Simulation summary

| Formula | Space group | System | Method | ΔE_f [eV/atom] |
|---|---|---|---|---|
| CdxV1−xS (x = 0.875) | P63mc | random alloy | r²SCAN+rVV10 | -0.8 |